| Compound | Space group | Case | Theory | Remark | Result |
|---|---|---|---|---|---|
| V2CGe | P63/mmc | +2.25% shear strain between [1-100] and [11-20] | r²SCAN+SOC | - | density of states within about 0.2 eV of the Fermi level 0.601 states/eV per atom; energy relative to the unstrained cell 1.683 meV/atom; shear stress 2.039 GPa |
| MnFe6Co | Pmm2 | - | BEEF-vdW | - | net magnetic moment 2.3 μB/atom |
| SrZn2P2 | P-3m1 | - | r²SCAN | - | strongest Raman line 86 cm-1; strongest Raman line percent of area 57; strongest Raman line efficiency 1400 ×10⁻⁹ per cm per sr; total Raman efficiency 2400 ×10⁻⁹ per cm per sr; mean electronic permittivity 9.53 |
| IZO glass (In:Zn = 54:46) | - | - | r²SCAN+rVV10 | a learned potential made the glass; this method failed its lab check; its conductivities tend to be low | Allen-Feldman thermal conductivity at 300 K 0.805 W/(m K); thermal diffusivity at 300 K 0.309 mm²/s |
| Y2RuGa8 | P4/mmm | - | r²SCAN | - | plasma frequency 4.61 eV; rms Fermi velocity 7.21 ×10⁵ m/s; resistivity times mean free path 17.5 ×10⁻¹⁶ Ω m²; lowest plasma frequency 3.71 eV; highest plasma frequency 4.99 eV; resistivity times mean free path along best axis 15.0 ×10⁻¹⁶ Ω m² |
| MnGaIO6 | P-31c | - | r²SCAN | - | electron density of states mass 0.43 m_e; effective density of conduction states at 300 K 7.2e+18 per cm³; distance to the next conduction band of its spin 0.91 eV; hole mass 20 m_e; hole density of states mass 24 m_e; effective density of valence states at 300 K 2.9e+21 per cm³ |
| Li4MnFe3O8 | C2/m | - | r²SCAN+U | - | net magnetic moment 0.0 μB/atom |
| BaSrTi2O6 (BST50) | P4/mmm | (100) surface | r²SCAN | - | surface energy 1.2 J/m2 |
| Ag3TeS | P-1 | - | r²SCAN | - | volume 23 Å³/atom |
| KSrBe2(BO3)2F | P63/m | - | r²SCAN | - | rms displacement along one axis at 298 K (K) 0.110 Å; rms displacement along one axis at 298 K (Sr) 0.094 Å; rms displacement along one axis at 298 K (Be) 0.083 Å; rms displacement along one axis at 298 K (B) 0.078 Å; rms displacement along one axis at 298 K (O) 0.099 Å; rms displacement along one axis at 298 K (F) 0.121 Å |
| Pu2I5 | C2/c | - | r²SCAN+U | - | theoretical band gap with spin-orbit coupling 0.00 eV |
| InAl3N4 | P3m1 | +3% uniaxial strain along [0001], other dimensions held | r²SCANh | - | theoretical band gap 2.2 eV |